MnSrS$_2$ (space group Cmcm, #63) / r2SCAN meta-GGA / mean Bader charge (Sr): 1.56 e / mean Bader charge (Mn): 1.16 e / mean Bader charge (S): -1.36 e
PdIr$_5$Y$_6$ (space group Immm, #71) / r2SCAN meta-GGA / mean Bader charge (Y): 1.69 e / mean Bader charge (Ir): -1.78 e / mean Bader charge (Pd): -1.20 e
PuU$_3$Tl$_4$Se$_8$ (space group R$\bar{3}$m, #166) / r2SCAN+rVV10 / mean Bader charge (Tl): 0.55 e / mean Bader charge (U): 1.82 e / mean Bader charge (Pu): 1.64 e / mean Bader charge (Se): -1.16 e
Ni$_4$Ca$_2$GeP$_3$ (space group P$\bar{4}$m2, #115) / r2SCAN meta-GGA / mean Bader charge (Ca): 1.38 e / mean Bader charge (Ni): -0.11 e / mean Bader charge (Ge): 0.03 e / mean Bader charge (P): -0.78 e
MnInO3 (space group P21/m) / r2SCAN+U / mean Bader charge (Mn): 1.79 e / mean Bader charge (In): 1.98 e / mean Bader charge (O): -1.26 e
NaW$_7$O$_{25}$P$_2$ (space group P1, #1) / r2SCAN+U / mean Bader charge (Na): 0.92 e / mean Bader charge (W): 3.14 e / mean Bader charge (P): 3.90 e / mean Bader charge (O): -1.23 e
C$_6$H$_8$ClNO (space group P2$_1$/c, #14) / r2SCAN+rVV10 / mean Bader charge (C): 0.25 e / mean Bader charge (H): 0.23 e / mean Bader charge (O): -1.19 e / mean Bader charge (N): -1.38 e / mean Bader charge (Cl): -0.77 e
KNpTaO6 (space group Imma) / r2SCAN+U / mean Bader charge (K): 0.93 e / mean Bader charge (Np): 2.90 e / mean Bader charge (Ta): 3.07 e / mean Bader charge (O): -1.15 e
C$_7$H$_5$FN$_3$S$_4$ (space group P$\bar{4}$2$_1$m, #113) / r2SCAN+rVV10 / mean Bader charge (C): 0.41 e / mean Bader charge (H): 0.04 e / mean Bader charge (N): -1.33 e / mean Bader charge (S): 0.40 e / mean Bader charge (F): -0.68 e
Pt$_4$PdBa$_8$ (space group Cm, #8) / r2SCAN meta-GGA / mean Bader charge (Ba): 1.02 e / mean Bader charge (Pd): -1.17 e / mean Bader charge (Pt): -1.76 e
V$_2$AlNa$_3$O$_8$ (space group P$\bar{3}$m1, #164) / r2SCAN meta-GGA / mean Bader charge (Na): 0.90 e / mean Bader charge (Al): 2.61 e / mean Bader charge (V): 2.26 e / mean Bader charge (O): -1.23 e
Ga$_3$Ni$_4$MgY$_2$ (space group P$\bar{4}$m2, #115) / r2SCAN meta-GGA / mean Bader charge (Y): 1.73 e / mean Bader charge (Mg): 1.51 e / mean Bader charge (Ni): -0.95 e / mean Bader charge (Ga): -0.39 e
RhLaSbO (space group P4/nmm, #129) / r2SCAN meta-GGA / mean Bader charge (La): 1.98 e / mean Bader charge (Rh): -0.52 e / mean Bader charge (Sb): -0.10 e / mean Bader charge (O): -1.36 e
ScZrP (space group Pnma) / r2SCAN meta-GGA / mean Bader charge (Sc): 1.24 e / mean Bader charge (Zr): 0.89 e / mean Bader charge (P): -2.13 e
NbInMg$_2$O$_6$ (space group R3, #146) / r2SCAN meta-GGA / mean Bader charge (Mg): 1.76 e / mean Bader charge (In): 1.97 e / mean Bader charge (Nb): 2.87 e / mean Bader charge (O): -1.39 e
C$_9$H$_{10}$ClFO$_2$S (space group P$\bar{1}$, #2) / r2SCAN+rVV10 / mean Bader charge (C): 0.09 e / mean Bader charge (H): 0.14 e / mean Bader charge (O): -1.27 e / mean Bader charge (S): 1.31 e / mean Bader charge (Cl): -0.30 e / mean Bader charge (F): -0.69 e
SnLa$_6$O$_{12}$ (space group P$\bar{1}$, #2) / r2SCAN meta-GGA / mean Bader charge (La): 2.14 e / mean Bader charge (Sn): 2.53 e / mean Bader charge (O): -1.28 e
Hf3Cu4Si2 (space group P-62m) / r2SCAN meta-GGA / mean Bader charge (Hf): 1.55 e / mean Bader charge (Cu): -0.53 e / mean Bader charge (Si): -1.26 e
ReMnF$_6$ (space group R$\bar{3}$, #148) / r2SCAN+U / mean Bader charge (Mn): 1.71 e / mean Bader charge (Re): 2.57 e / mean Bader charge (F): -0.71 e
Ni$_{12}$GdB$_6$ (space group Cmc2$_1$, #36) / r2SCAN meta-GGA / mean Bader charge (Gd): 1.75 e / mean Bader charge (Ni): -0.01 e / mean Bader charge (B): -0.28 e
In$_4$AuPdBa$_2$ (space group Amm2, #38) / r2SCAN meta-GGA / mean Bader charge (Ba): 1.24 e / mean Bader charge (Pd): -0.98 e / mean Bader charge (Au): -1.20 e / mean Bader charge (In): -0.08 e
Pt$_2$Rh$_3$Fe$_2$ (space group Cmmm, #65) / r2SCAN meta-GGA / mean Bader charge (Fe): 0.72 e / mean Bader charge (Rh): -0.20 e / mean Bader charge (Pt): -0.42 e
MgSc$_3$N (space group Pm$\bar{3}$m, #221) / r2SCAN meta-GGA / mean Bader charge (Sc): 0.98 e / mean Bader charge (Mg): -0.83 e / mean Bader charge (N): -2.11 e
MnRbP$_2$O$_7$ (space group P2$_1$/c, #14) / r2SCAN+U / mean Bader charge (Rb): 0.90 e / mean Bader charge (Mn): 1.98 e / mean Bader charge (P): 3.87 e / mean Bader charge (O): -1.52 e